First-principles data

Within SevenNet-0 (machine-learned potential), Ge6S5Te (C2/m) (remark: doubtful: it relaxed to a cell whose proportions differ from the given one's by over 8%) is found to have a unit cell volume (Z = 2) of 556.3 Å³.